compound; symmetry; case; functional; result
CaNiAl2; Cmcm, no. 63; element: H; r²SCAN; "average binding energy of interstitial H 0.34 eV atom⁻¹; volumetric swelling on hydrogen uptake 0.7 %; moles of H atoms taken up per mole of host formula units 1; E_hull of the H-filled phase (that phase excluded from the hull) 117 meV per atom; abs(ΔV)/number of H atoms inserted 0.6 Å3"
YCu; Pm-3m; element: H; r²SCAN; "average binding energy of interstitial H 0.53 eV atom⁻¹; volumetric swelling on hydrogen uptake 2.2 %; moles of H atoms taken up per mole of host formula units 1; E_hull of the H-filled phase (that phase excluded from the hull) 196 meV per atom; ΔV per inserted H atom 0.9 Å3"
NpNi4Hg; F-43m, no. 216; element: H; r²SCAN; "average binding energy of interstitial H -0.01 eV atom⁻¹; volumetric swelling on hydrogen uptake 6.4 %; moles of H atoms taken up per mole of host formula units 1; E_hull of the H-filled phase (that phase excluded from the hull) 61 meV per atom; ΔV per inserted H atom 5.5 Å3"